Simulation summary

Task: estimate the PBEsol result for CoAgCu4 (Amm2) ((1,1) superlattice).
Answer: mean bond length at the Co site for 12-fold coordination 2.577 Å